| Compound | Space group | System | Method | Density of electronic states g(E) within roughly 0.2 eV on either side of the Fermi level [states/eV per atom] |
|---|---|---|---|---|
| TaNiSi | R-3m | (11-20) surface, 7.7 Å film | HSE12s | 0.504 |
| C1 Si6 Sn1 | P3m1 | pressurized to 5 GPa | PBEsol | 0.195 |